Simulation summary

r²SCAN gives Ti₂Mn₄Ga₃C₃ (titanium manganese gallium carbide) (No. 15) a worst-axis ρ_0λ of 36.1 ×10⁻¹⁶ Ω m² and a spin polarization P of the electric current of 5 %.

r²SCAN gives LaSc₂Ga₃ intermetallic (No. 123) a worst-axis ρ_0λ of 63.5 ×10⁻¹⁶ Ω m².

r²SCAN predicts that Mg₃Cu₄Al₂ intermetallic (No. 12) has a worst-axis ρ_0λ of 18.6 ×10⁻¹⁶ Ω m².

r²SCAN gives Zr₃Co₂NiAl₃ intermetallic (No. 189) a worst-axis ρ_0λ of 37.3 ×10⁻¹⁶ Ω m².

r²SCAN+rVV10 predicts that AgIn₄SnSe₈ (silver indium tin selenide) (No. 160) has a worst-axis ρ_0λ of 71.0 ×10⁻¹⁶ Ω m².

r²SCAN predicts that Y₂IrPtGa₄ intermetallic (No. 38) has a worst-axis ρ_0λ of 20.5 ×10⁻¹⁶ Ω m².

r²SCAN predicts that NiCuSn₂ intermetallic (No. 164) has a worst-axis ρ_0λ of 12.3 ×10⁻¹⁶ Ω m².

r²SCAN predicts that Y2Rh5CuSi2 (P4/mbm) has a worst-axis ρ_0λ of 31.3 ×10⁻¹⁶ Ω m².

r²SCAN gives Ti₃CTe (No. 63) a worst-axis ρ_0λ of 43.1 ×10⁻¹⁶ Ω m².

r²SCAN predicts that LuSn₂ intermetallic (No. 63) has a worst-axis ρ_0λ of 19.0 ×10⁻¹⁶ Ω m².

r²SCAN predicts that MgNbAu₂ intermetallic (No. 123) has a worst-axis ρ_0λ of 12.4 ×10⁻¹⁶ Ω m².

r²SCAN predicts that Sc₃NiC₄ (scandium nickel carbide) (No. 71) has a worst-axis ρ_0λ of 60.3 ×10⁻¹⁶ Ω m².

r²SCAN gives Ni₅CuGa₄ intermetallic (No. 123) a worst-axis ρ_0λ of 13.8 ×10⁻¹⁶ Ω m².

r²SCAN gives Ti₃GeO (No. 63) a worst-axis ρ_0λ of 30.7 ×10⁻¹⁶ Ω m².

r²SCAN gives LaNiRu₂Ga₄ intermetallic (No. 166) a worst-axis ρ_0λ of 31.7 ×10⁻¹⁶ Ω m².

r²SCAN gives CoRhPt intermetallic (No. 107) a worst-axis ρ_0λ of 12.6 ×10⁻¹⁶ Ω m² and a spin polarization P of the electric current of 27 %.